Heusler Co2FeSi by rVV10 -> unit cell volume (16 atoms) 179.7 Å³
InGaN2 in R3m by TPSS -> unit-cell volume (hexagonal axes) 165.2 Å³, number of atoms in the cell 12, volume per atom 13.77 Å³
SrBiF5 in Immm by PET-MAD-S 1.6 (machine-learned potential) -> cell volume V 296.5 Å³, number of atoms in the cell 14
potassium pentafluoroantimonate(III) (K2SbF5) in P21/c by r²SCAN -> unit-cell volume (Z = 4) 552.0 Å³, volume per atom 17.25 Å³
Zn2TiGeO6 in R3 by PBE -> unit cell volume (hexagonal axes) 315.5 Å³, number of formula units Z 3
TiZrBi in I4/mmm by TM -> conventional cell volume (12 atoms) 262.5 Å³
Sm2CuAs3O in Pnma by r²SCAN -> unit-cell volume 547.7 Å³, number of atoms in the cell 28
Cd5SeTe4 in R3m by MACE-MPA-0 (machine-learned potential) -> conventional cell volume (hexagonal axes) 1064 Å³, number of atoms in the cell 30
Ti2TaAl5 in P4/mmm by EAM (force field) -> unit cell volume 136.6 Å³, number of formula units Z 1
FePd4Au in Pmmm by PBEsol -> unit cell volume (Z = 1) 87.55 Å³
potassium tetracyanothallate(III) (KTl(CN)4) in I41/a by r²SCAN -> conventional cell volume (40 atoms) 827.6 Å³
lonsdaleite-type tin by PBE -> cell volume 147.0 Å³, number of atoms in the cell 4, volume per atom 36.76 Å³
Ga3AlAs4 in P3m1 by r²SCAN -> unit cell volume 182.5 Å³, number of atoms in the cell 8
Sb2Cl3I3 in P31m by LDA -> volume of the conventional unit cell 262.1 Å³, number of formula units Z 1
SrPb2O2Cl2 in C2/m by r²SCAN+rVV10 -> unit cell volume 333.6 Å³, number of formula units Z 2, volume per atom 23.83 Å³
Rb2TeSOF4 in Cm by SevenNet-l3i5+D3(BJ) (machine-learned potential) -> unit cell volume (Z = 2) 353.5 Å³